| compound | symmetry | functional | result |
|---|---|---|---|
| Ca5P6Pd6 | Pmma, no. 51 | r2SCAN | shear modulus 43.5 GPa; Young's modulus 114 GPa; Poisson ratio 0.31; density 5.32 g/cm³; hydrostatic bulk modulus 92.7 GPa; universal anisotropy index 0.33 |
| La12MgGe5 | Immm | r2SCAN | mean Bader basin volume (La) 31.3 Å³; mean Bader basin volume (Mg) 39.7 Å³; mean Bader basin volume (Ge) 31.5 Å³ |
| CdF6RbV | Imma, no. 74 | r2SCAN+U shifted to the HSE06 gap | refractive index at 589 nm (along a) 1.53; refractive index at 589 nm (along b) 1.49; refractive index at 589 nm (along c) 1.53 |
| Y2TaRu5Si2 | P4/mbm | r2SCAN | mean Bader basin volume (Y) 13.6 Å³; mean Bader basin volume (Ta) 14.4 Å³; mean Bader basin volume (Ru) 19.6 Å³; mean Bader basin volume (Si) 10.9 Å³ |
| Ba4Se3Te | R-3m, no. 166 | r2SCAN+D4 | lowest optical phonon at the zone centre (negative if imaginary) 47.17 cm⁻¹; mean electronic relative permittivity 4.956; long-wavelength refractive index (mean over directions) 2.226; birefringence (extraordinary less ordinary index) -0.005 |
| R3m InSe(0001) on Fd-3m Ge(111) | - | r2SCAN+rVV10 with HSE06 band edges | valence offset (film less substrate) -0.85 eV; conduction offset (film less substrate) -0.40 eV |
| Au2PdZn | P4/mmm, no. 123 | r2SCAN | unscreened plasma energy of free electrons 5.06 eV; least unscreened plasma energy over polarisations 3.95 eV; plasmonic quality −ε1/ε2 at 633 nm 0.50; sunlight absorbed by an opaque piece 35 %; daylight through a 10 nm film 24 %; width of hyperbolic range 0.08 eV |
| Ag4BaHf | Pmma, no. 51 | r2SCAN | volume 24.6 Å³/atom |